Calculated properties

Calculations on a crystalline TcW gate electrode on amorphous HfO₂ with r2SCAN with HSE06 band edges (remark: a learned potential made the glass; doubtful) yield a p-SBH of 3.923 eV.
With r2SCAN+rVV10, we obtain for YAlC (Cmcm) a ħω_p of 2.78 eV, a r.m.s. Fermi speed of 6.32 ×10⁵ m/s, a ρ0λ product of 42.0 ×10⁻¹⁶ Ω m², a minimum plasma frequency of 2.35 eV, a largest intraband plasma frequency of 3.36 eV and a figure of merit ρλ along the optimal transport axis of 30.3 ×10⁻¹⁶ Ω m².
Calculations on ZnMoN₂ (P6₃mc, no. 186) with r²SCAN yield an energy above the hull (EAH) of 8 meV atom⁻¹, an atomisation energy per atom of 4.60 eV/atom and a density of 7.49 g/cm3.
With r²SCAN, we obtain for Y₃Mn₂Ge₇ (Cmmm, no. 65) a Vzz(Mn) of -1.44 ×10²¹ V/m², an asymmetry parameter of the electric field gradient at Mn of 0.25, a magnitude of CQ(Mn) of 11.5 MHz and a Mn NQR frequency ν_NQR (highest line) of 3.40 MHz.
With r2SCAN+rVV10, we obtain for Tl₃Y₃HfS₈ (R3̄m, no. 166) an average Tl Bader charge of 0.65 e, an average Y Bader charge of 2.02 e, an average Hf Bader charge of 2.27 e and an average S Bader charge of -1.28 e.
Calculations on O vacancy hopping in Ba₂ZnO₃ (C2/c, no. 15) (ion charge: -2, path: the easiest) with HSE06 on a learned potential's paths yield an activation energy for migration of 0.55 eV.
Calculations on FeIr₂ (Cm, no. 8) with r²SCAN yield a total magnetic moment per atom of 0.00 μ_B/atom.
With r²SCAN, we obtain for CaZn₂(O₂)(PO₄)₂ (Pbcn, no. 60) an n-type DOS effective mass of 31 m_0, an effective density of states in the conduction band at 300 K of 4.2e+21 per cm³, an energy of the next same-spin conduction band above the lowest conduction band of 0.00 eV, a mh* of 10 m_0, a m*_DOS,h of 15 m_0 and a Nv at 300 K of 1.5e+21 per cm³.
With r²SCAN, we obtain for TiNb₂O₇ (P1, no. 1) an atomic volume of 13.3 A^3/atom.
With a dielectric-dependent hybrid + spin-orbit coupling, we obtain for a β-AlGaO₃/β-(AlₓGa₁₋ₓ)₂O₃ (x = 0.625) heterostructure on β-Al₀.₅Ga₁.₅O₃(001) an electron barrier from the first layer into the second layer of 0.203 eV, a calculated band gap Eg of the first layer of 6.19 eV and a calculated band gap Eg of the second layer of 6.49 eV.
Calculations on the Hᵢ defect in delafossite YCuO₂ (R3̄m, no. 166) with r2SCAN with HSE06 band edges yield an unpaired-electron count n_unp at a net charge of +1 of 0.00, an unpaired-electron count n_unp at a net charge of 0 of 1 and an unpaired-electron count n_unp at a net charge of -1 of 0.00.
With r2SCAN+U, we obtain for CaCrO(AsO₄) (C2/c, no. 15) a magnitude of CQ(Cr) of 51.1 MHz, a Cr NQR frequency ν_NQR (highest line) of 25.6 MHz, a Vzz(As) of 1.86 ×10²¹ V/m², an asymmetry parameter of the electric field gradient at As of 0.43, a magnitude of CQ(As) of 14.0 MHz and an As NQR frequency ν_NQR (highest line) of 7.20 MHz.
With r2SCAN+rVV10, we obtain for Sr₂GeS₄ (Ama2, no. 40) an electron mass parallel to the c-axis of 0.49 m_0, an electron effective mass along [100] of 0.61 m_0 and an electron effective mass along the b axis of 0.79 m_0.
Calculations on Ba₃Fe₂TiO₉ (P6₃mc, no. 186) with r2SCAN+U yield an in-plane (ab) hole effective mass of 2.9 m_0 and a mh* along c of 13 m_0.
With HSE06, we obtain for the (110) surface of FePtCu₂ (P4mm, no. 99) (7.6-Å-thick slab) (remark: doubtful: it includes the strain energy of another functional's geometry) a surface energy per unit area of 1.70 J m-2.
With r2SCAN+rVV10, we obtain for Yb₃SbIBr₂ (P4/mmm, no. 123) a Vzz(Sb) of -2.68 ×10²¹ V/m², an asymmetry parameter of the electric field gradient at Sb of 0.00, a magnitude of CQ(Sb) of 35.1 MHz, a Sb NQR frequency ν_NQR (highest line) of 10.5 MHz, a Vzz(I) of -15.6 ×10²¹ V/m² and an asymmetry parameter of the electric field gradient at I of 0.00.